Crystal	Symmetry	Functional	Cell volume (Z = 1) [Å³]
PtPdBa2	P-3m1, trigonal	DFT (r2SCAN)	122.9